DFT results

CaTiTeO6 (P312), Al-for-Ti substitution (Al_Ti) by r²SCAN with HSE06 band edges => zero-phonon line for electron capture in charge state 0 2.75 eV, reorganisation energy λ for electron capture by a centre of charge 0 1.24 eV, average phonon energy for electron capture in charge state 0 62 meV, lower bound on the HR factor for electron capture at charge 0 20.2, classical electron capture barrier for charge state 0 0.46 eV, vertical emission energy for radiative electron capture by the 0 state 1.51 eV
filled skutterudite CeFe4P12 (Im-3) by PBE+U => modulus of elasticity in shear (isotropic) 130 GPa, E_iso 304 GPa, isotropic Poisson's ratio 0.172, elastic stiffness c11 339 GPa, elastic stiffness c12 62.1 GPa, elastic stiffness c13 62.1 GPa
Y3NiRh2 (P4/mmm) by DFT-r2SCAN => modulus of rigidity (G) 36.9 GPa, modulus of elasticity 99.2 GPa, Poisson ratio (ν) 0.34, calculated density 7.47 g cm⁻³, inverse volume compressibility 106 GPa, universal anisotropic index 0.01
Hf4SiC2 (Cmcm) by DFT-r2SCAN => Vzz(Si) -1.01 ×10²¹ V/m², asymmetry parameter of the electric field gradient at Si 0.54, Vzz(C) -0.62 ×10²¹ V/m², asymmetry parameter of the electric field gradient at C 0.10
TiRhAl5 (P4/mmm) by DFT-PBEsol => E_form -0.55 eV per atom
Sn3SSe3Te2 (P3m1), P3m1 chemical order, 0% hetero-pairs by rev-vdW-DF2 => E_form -0.25 eV per atom
Nb5Ge3B (P6_3/mcm) by DFT-r2SCAN => theoretical band gap 0.00 eV
Cs2InCl5 (I4mm) by HLE16 => mean electronic dielectric constant ε∞ 2.161, directionally averaged long-wavelength refractive index 1.470, signed birefringence (nε − nω) -0.033
La2CoMnO6 (P21/c) by r²SCAN+U => E_hull 0.0 meV per atom, calculated density 6.84 g cm⁻³
Sc3Ni3Ga (Cmcm) by DFT-r2SCAN => number of 4p electrons per gallium atom in filled states 2.8, mean energy of the filled gallium 4p states measured from the Fermi level -3.08 eV
ordered Mg0.5Zn0.5Te0.5Se0.5 (R3m), Cr-for-Mg substitution (Cr_Mg) by r²SCAN+rVV10 with HSE06 band edges => PL FWHM (300 K, hole capture, initial charge -1) 0.25 eV
Hg2Cr2TaS6 (C2/m) by r²SCAN+rVV10 => size of the spin moment per chromium atom with spin-orbit interaction included 2.49 μ_B
AgCO2 (P2_1/c) by DFT-r2SCAN => modulus of rigidity (G) 21.4 GPa, modulus of elasticity 56.3 GPa, Poisson ratio (ν) 0.32, calculated density 5.19 g cm⁻³, inverse volume compressibility 31.6 GPa, universal anisotropic index 5.5
Mg8RhSn2 (Immm) by DFT-r2SCAN => N(EF) including spin-orbit coupling 0.32 per eV per atom
Au2Zn3Sn2 (P6_3/mmc), Cu-for-Au substitution (Cu_Au) (11-fold site), 1/12 substitution by DFT-r2SCAN => average DOS within approximately ±0.4 eV of the Fermi level 0.311 states/eV per atom
CoInGaO4 (Imma) by r²SCAN+U => vibrational free energy at 50 K 64 meV per atom, vibrational free energy at 100 K 63 meV per atom, vibrational free energy at 200 K 54 meV per atom, vibrational free energy at 298 K 38 meV per atom, vibrational free energy at 600 K -47 meV per atom, vibrational free energy at 1000 K -216 meV per atom
CsPuBr2Cl6 (P-1) by r²SCAN+U => depth of the other spin channel's band edge below the valence band maximum 0.02 eV, energy of the other spin channel's band edge above the conduction band minimum 0.83 eV
CsNbSe3 (Cmc21) by r²SCAN+rVV10 => E_hull 0.0 meV per atom, cohesive energy (E_coh) 4.30 eV per atom, calculated density 5.09 g cm⁻³
Fr2AmB2O7 (C2/c) by DFT-r2SCAN => Am local moment 2.72 μ_B
bixbyite In2O3, interstitial O (O_i) by DFT-HSE06 => trap level Et − Ev (2+/+) 0.65 eV, trap depth Ec − Et (2+/+) 1.95 eV, trap level Et − Ev (+/0) 1.03 eV, trap depth Ec − Et (+/0) 1.58 eV, trap level Et − Ev (0/2-) 2.47 eV, trap depth Ec − Et (0/2-) 0.13 eV
Ga2PSb (R3m), +2.4% uniaxial strain along [0001] by PET-MAD-S 1.6 (machine-learned potential) => E(ε) − E(0) 4.991 meV per atom, σ_uniaxial (tensile > 0) 2.714 GPa
Rb2AsPSe6 (Imm2) by DFT-HSE06 (remark: doubtful) => hole conductivity effective mass (directional harmonic mean) 0.914 m0
Tl3VSe4 (I-43m), Tl-on-Se antisite (Tl_Se) by r²SCAN+rVV10 with HSE06 band edges => zero-phonon line for electron capture in charge state +2 1.22 eV, reorganisation energy λ for electron capture by a centre of charge +2 0.23 eV, average phonon energy for electron capture in charge state +2 23 meV, classical electron capture barrier for charge state +2 1.09 eV, vertical emission energy for radiative electron capture by the +2 state 0.99 eV, PL FWHM (300 K, electron capture, initial charge +2) 0.26 eV
monolayer SnS on Rh(100) by r²SCAN+rVV10 (remark: the sheet didn't stay whole) => rigid work of separation 2.711 J m⁻², out-of-plane spacing between the 2D layer and the electrode 2.011 angstrom, work function Φ of the contact 5.201 eV, change in E_vac after adding the 2D layer -1.421 eV